Calculations on ZrSc2La in Pmmm, #47 with r2SCAN yield a unit cell volume (Z = 1) of 108.0 Å³. With r2SCAN, we obtain for Cu8P2S5 in Pmn21, #31 a unit cell volume of 460.5 Å³, a number of formula units Z of 2 and a volume per atom of 15.35 Å³. With r2SCAN, we obtain for LaBN2 in R-3c, #167 a unit cell volume (hexagonal axes) of 938.9 Å³, a number of formula units Z of 18 and a volume per atom of 13.04 Å³. With MACE-MPA-0+D3(BJ) (machine-learned potential), we obtain for La2SiBr2 in C2/m, #12 a unit cell volume of 336.6 Å³ and a number of formula units Z of 2. Calculations on Sr2WO4S in P-1 with r2SCAN yield a unit cell volume of 881.3 Å³, a number of atoms in the cell of 48 and a volume per atom of 18.36 Å³. With r²SCAN+rVV10, we obtain for Th2CeO6 in I4/mmm, #139 a unit cell volume of 254.3 Å³ and a number of atoms in the cell of 18. With r²SCAN+rVV10, we obtain for In3Tl2NaI6 in C2/m, #12 a unit cell volume (Z = 2) of 912.7 Å³. Calculations on InBiLa2O7 in P4122, #91 with r2SCAN yield a unit cell volume of 652.1 Å³ and a number of atoms in the cell of 44. With r2SCAN, we obtain for Pr3HfAs2F7 in R3m a unit cell volume (hexagonal axes) of 627.5 Å³ and a number of formula units Z of 3. Calculations on Al5BiSi2Te4 in C2/m, #12 with r²SCAN+D4 yield a unit cell volume of 1425 Å³ and a number of formula units Z of 4. Calculations on Si2O9P2 in P-1, #2 with r2SCAN yield a unit cell volume of 140.1 Å³, a number of atoms in the cell of 13 and a volume per atom of 10.78 Å³. With HSE06, we obtain for MgCdZn2S4 in P-42m a unit cell volume (8 atoms) of 175.5 Å³. Calculations on HoRu2Ge2 in I4/mmm with PBE yield a unit cell volume of 178.4 Å³ and a number of formula units Z of 2. With LDA, we obtain for 2H-stannic sulfide a unit cell volume (3 atoms) of 65.23 Å³. Calculations on MnMg14Y in P-6m2, #187 with r2SCAN yield a unit cell volume of 367.4 Å³, a number of atoms in the cell of 16 and a volume per atom of 22.96 Å³. Calculations on B3AsP2 in R3m, #160 with PBE0 yield a unit cell volume (hexagonal axes, Z = 3) of 220.0 Å³ and a volume per atom of 12.22 Å³.